Calculated properties

Ba2CuAl (space group R3m) by PBEsol -> ρ0λ averaged over transport directions 39.97 10⁻¹⁶ Ω m², ρλ perpendicular to the c-axis 34.64 10⁻¹⁶ Ω m², ρλ product along [001] 57.74 10⁻¹⁶ Ω m², Poisson's ratio from the Hill-averaged bulk and shear moduli 0.321, longitudinal acoustic velocity (polycrystalline average) 2.147 km s⁻¹, S-wave velocity of the polycrystalline material 1.103 km s⁻¹